DFT results

Compound & Symmetry & Functional & Result \\
\hline
Na$_3$In$_3$RhO$_8$ & R$\bar{3}$m, rhombohedral & r²SCAN & in-plane electron effective mass m*$_{ab}$ 3.2 m0 \\
LiTlGeF6 & P312 & r²SCAN & in-plane electron effective mass m*$_{ab}$ 0.84 m0; electron effective mass along c 1.2 m0 \\
NaCuZrTe$_3$ & Pnma, orthorhombic & r2SCAN+rVV10 & b-axis electron effective mass 0.28 m0; electron effective mass m$_e$* along the a direction 1.9 m0; electron effective mass along c 6.2 m0 \\
AcFeN$_3$ & C2/m, monoclinic & r²SCAN & b-axis electron effective mass 2.1 m0; electron effective mass along an axis tilted 2 degrees from [10$\bar{1}$] 2.9 m0; electron effective mass along an axis tilted 20 degrees from [101] 3.7 m0 \\
Cs$_2$LiPS$_4$ & Fddd, orthorhombic & r2SCAN+rVV10 & b-axis electron effective mass 0.72 m0; electron effective mass m$_e$* along the a direction 1.1 m0; electron effective mass along c 1.2 m0 \\
Ag$_2$PuCl$_6$ & P2$_1$/c, monoclinic & r2SCAN+rVV10 & electron effective mass perpendicular to the ab plane 12 m0; b-axis electron effective mass 24 m0; electron effective mass m$_e$* along the a direction 48 m0 \\
FrCu2BrCl2 & P21/m & r2SCAN+rVV10 & electron m* at 2° relative to the a axis 0.34 m0; b-axis electron effective mass 0.36 m0; conduction-band effective mass at 2° from the normal to the (001) plane 0.41 m0 \\
Sr$_3$GaN$_3$ & P6$_3$/m, hexagonal & r²SCAN & in-plane electron effective mass m*$_{ab}$ 0.20 m0; electron effective mass along c 0.43 m0 \\